{"compound": "Pb2Ge3C", "space_group": "Cm", "system": "external pressure of 8 GPa", "method": "r2SCAN meta-GGA", "longest distance from Pb to its first shell of neighbours [Å]": 2.317, "change in volume [%]": -9.763}